{"compound": "tetragonal lanthanum orthovanadate", "space_group": "I4_1/amd, #141", "method": "r2SCAN", "temperature derivative of the conduction band minimum energy at 300 K without thermal expansion [meV/K]": -0.17, "fixed-lattice zero-point renormalisation of the conduction band edge [meV]": -193, "CB edge energy shift ΔEc at 300 K excluding lattice expansion [meV]": -218}
{"compound": "La3CuSnSe7", "space_group": "P6_3, #173", "method": "r2SCAN", "temperature derivative of the conduction band minimum energy at 300 K without thermal expansion [meV/K]": -0.46, "fixed-lattice zero-point renormalisation of the conduction band edge [meV]": -67, "CB edge energy shift ΔEc at 300 K excluding lattice expansion [meV]": -165}
{"compound": "beta-trisilicon tetranitride", "space_group": "P6_3/m, #176", "method": "r2SCAN", "VBM shift per unit temperature at 300 K excluding lattice expansion [meV/K]": 0.13, "zero-point renormalization of the valence band maximum at fixed lattice parameters [meV]": 200, "VB edge energy shift ΔEv at 300 K excluding lattice expansion [meV]": 217}
{"compound": "stannite CuZn2InS4", "space_group": "I-42m, #121", "method": "r2SCAN", "temperature derivative of the conduction band minimum energy at 300 K without thermal expansion [meV/K]": -0.19, "fixed-lattice zero-point renormalisation of the conduction band edge [meV]": -38, "CB edge energy shift ΔEc at 300 K excluding lattice expansion [meV]": -77}
{"compound": "Al5C3N", "space_group": "P6_3/mmc, #194", "method": "r2SCAN", "temperature derivative of the conduction band minimum energy at 300 K without thermal expansion [meV/K]": -0.21, "fixed-lattice zero-point renormalisation of the conduction band edge [meV]": -122, "CB edge energy shift ΔEc at 300 K excluding lattice expansion [meV]": -153}
{"compound": "dehydroxylated pyrophyllite (Al2Si4O11)", "method": "r2SCAN", "VBM shift per unit temperature at 300 K excluding lattice expansion [meV/K]": 0.75, "zero-point renormalization of the valence band maximum at fixed lattice parameters [meV]": 632, "VB edge energy shift ΔEv at 300 K excluding lattice expansion [meV]": 744}
{"compound": "Na2TiI6", "space_group": "P2_1/c, #14", "method": "r2SCAN", "temperature derivative of the conduction band minimum energy at 300 K without thermal expansion [meV/K]": -0.29, "fixed-lattice zero-point renormalisation of the conduction band edge [meV]": -61, "CB edge energy shift ΔEc at 300 K excluding lattice expansion [meV]": -123}
{"compound": "Sr2ZnSbN", "space_group": "P2_1/m, #11", "method": "r2SCAN", "VBM shift per unit temperature at 300 K excluding lattice expansion [meV/K]": -0.01, "zero-point renormalization of the valence band maximum at fixed lattice parameters [meV]": 24, "VB edge energy shift ΔEv at 300 K excluding lattice expansion [meV]": 21}